First-principles data

Calculations on In₇AuLa₂ (P4mm) with DFT-r2SCAN yield a hull distance of 63 meV per atom, an atomisation energy per atom of 3.31 eV atom⁻¹, a DOS at E_F of 0.28 per eV per atom, a γ_band of 6.6 mJ/(mol K²), a mass density of 7.96 g/cm^3 and a formation enthalpy with spin-orbit coupling of -0.509 eV atom⁻¹.
Calculations on Al₄CuRh₂ (P4/mmm) with DFT-r2SCAN yield a hull distance of 107 meV per atom, an atomisation energy per atom of 4.86 eV atom⁻¹, a DOS at E_F of 0.40 per eV per atom, a γ_band of 6.58 mJ/(mol K²) and a mass density of 6.14 g/cm^3.